DFT results

crystal	symmetry	method	result
Ba$_2$Au	I4/mmm	PBEsol	unit-cell volume 233.5 Å³; number of atoms in the cell 6
PtSnS$_3$	R$\bar{3}$	r2SCAN+rVV10	unit-cell volume (hexagonal axes) 666.6 Å³; number of formula units Z 6; volume per atom 22.22 Å³
Cr4Pb2O9F2	C2/m	PBE+U	unit-cell volume (Z = 2) 415.1 Å³
Ni$_2$Cu$_3$Al$_2$	C2/m	MACE-MPA-0 (machine-learned potential)	unit-cell volume (14 atoms) 168.6 Å³; volume per atom 12.04 Å³
NbF5	C2/c	r2SCAN	unit-cell volume 338.6 Å³; number of formula units Z 4; volume per atom 14.11 Å³
Ga2S2Se	P-3m1	PBE+D3(BJ)	unit-cell volume 113.3 Å³; number of atoms in the cell 5; volume per atom 22.67 Å³
Ba$_4$AlInSn$_2$As$_2$	Pm	GAM	unit-cell volume (10 atoms) 398.6 Å³
Zn$_2$AuGaSe$_4$	Amm2	vdW-DF-C09	unit-cell volume (Z = 2) 393.1 Å³; volume per atom 24.57 Å³
LiTa6C6F2	Pmma	r2SCAN	unit-cell volume 341.7 Å³; number of formula units Z 2
In$_4$AsBi$_3$	R3m	PBEsol	unit-cell volume (hexagonal axes) 849.2 Å³; number of formula units Z 3
FePdPt$_2$	I4/mmm	PBEsol	unit-cell volume 113.3 Å³; number of formula units Z 2; volume per atom 14.17 Å³
YAc$_2$CoO$_6$	R$\bar{3}$	r2SCAN+U	unit-cell volume (hexagonal axes) 405.0 Å³; number of atoms in the cell 30
AgCrVO$_4$	Pma2	r2SCAN+U	unit-cell volume (70 atoms) 778.4 Å³
YScTe3	Fddd	r2SCAN+rVV10	unit-cell volume (80 atoms) 2551 Å³; volume per atom 31.89 Å³
CaRhCoP$_2$	I$\bar{4}$m2	r2SCAN	unit-cell volume (Z = 2) 150.0 Å³; volume per atom 15.00 Å³
KLuSiS$_4$	P2$_1$	r2SCAN	unit-cell volume 339.4 Å³; number of formula units Z 2